DFT results

DFT-r2SCAN gives K2Ca2BiAs [P4mm] a cell volume of 222.0 Å³ and a number of formula units Z of 1.
DFT-r2SCAN gives cubic MnTa [Pm3̄m] a cell volume (Z = 1) of 28.24 Å³.
DFT-r2SCAN predicts that tetragonal MgSO₄ [I4̄] has a cell volume of 204.6 Å³ and a number of atoms in the cell of 12.
DFT (LDA) gives NaCl-type CsF a cell volume (8 atoms) of 195.8 Å³ and a volume per atom of 24.47 Å³.
PBE+U gives monoclinic Mn₂FeSO₇ [Cm] a cell volume of 278.3 Å³ and a number of formula units Z of 2.
PET-OMat-S (machine-learned potential) gives InCr4NiSe8 [F-43m] a cell volume (Z = 4) of 1202 Å³ and a volume per atom of 21.46 Å³.
DFT-PBEsol gives orthorhombic Na₂CsP [Pmmn] a cell volume (8 atoms) of 248.1 Å³ and a volume per atom of 31.01 Å³.
PET-MAD-S 1.6 (machine-learned potential) predicts that GaAl2P3 [Cmc21] has a cell volume (Z = 4) of 491.7 Å³ and a volume per atom of 20.49 Å³.
DFT-r2SCAN gives orthorhombic BeLi₂O₂ [Iba2] a cell volume (Z = 4) of 153.2 Å³.
PBE+U gives anatase TiO₂ a cell volume (12 atoms) of 141.3 Å³.
DFT-r2SCAN gives trigonal Ga₃CoLu₂ [P3̄m1] a cell volume of 431.5 Å³, a number of formula units Z of 4 and a volume per atom of 17.98 Å³.
DFT-r2SCAN gives HfTeO5 [P21/c] a cell volume (28 atoms) of 337.4 Å³.